- ScHf4C3N2 (R-3m): r²SCAN bulk resistivity times mean free path along the axis where the product is largest 34.4 ×10⁻¹⁶ Ω m²
- Sc7C5 (C2/m): r²SCAN bulk resistivity times mean free path along the axis where the product is largest 53.0 ×10⁻¹⁶ Ω m²